First-principles data

zinc-blende aluminium antimonide, Mg_Al, in the growth that favours it most; r2SCAN+rVV10 with HSE06 band edges; midgap formation energy: 0.21 eV
tetragonal MgGa2GeN4 in I-42m, H_i, in the growth that favours it most; r2SCAN with HSE06 band edges; midgap formation energy: 1.31 eV
aragonite-type praseodymium orthoborate, H_i, in the growth that favours it most; r2SCAN with HSE06 band edges; midgap formation energy: 1.40 eV
GeS2 in P42/nmc, F on S's site, in the growth that favours it most; r2SCAN+rVV10 with HSE06 band edges; midgap formation energy: 1.09 eV
Te2Se in P63mc, Sb on Se's site, in the growth that favours it most; r2SCAN+rVV10 with HSE06 band edges (remark: further charges may be stable); midgap formation energy: 1.36 eV
hexagonal tungsten sulfide selenide in P-6m2, S_i, in the growth that favours it most; r2SCAN+rVV10 with HSE06 band edges (remark: further charges may be stable); midgap formation energy: 3.69 eV
TiGeO4 in Cmmm, N on O's site, site 4h at 0.2 0 0.5, in the growth that favours it most; r2SCAN with HSE06 band edges; midgap formation energy: 3.05 eV
Ta2Pd3Se8 in Pbam, Ta vacancy, in the growth that favours it most; r2SCAN with HSE06 band edges; midgap formation energy: 2.62 eV
tetragonal BaSm2PtO5 in P4/mbm, V_Pt, in the growth that favours it most; r2SCAN with HSE06 band edges (remark: further charges may be stable); midgap formation energy: 0.00 eV
rhombohedral Ba6SnNb4O18 in R-3m, H_i, in the growth that favours it most; r2SCAN with HSE06 band edges; midgap formation energy: 0.05 eV
orthorhombic Ca3B2N4 in Pnnm, Be_B, site 8h at 0.24 0.0 0.26, in the growth that favours it most; r2SCAN with HSE06 band edges (remark: further charges may be stable); midgap formation energy: 1.57 eV
monoclinic InGa7N8 in Cm, V_N, site 2a at 0.69 0 0.0, in equilibrium with the phases into which the crystal would decompose; r2SCAN with HSE06 band edges (remark: further charges may be stable); midgap formation energy: 2.45 eV